Calculations on MgPbP2 (I-42d) with PET-OMat-S (machine-learned potential) yield a unit cell volume (16 atoms) of 434.6 Å³.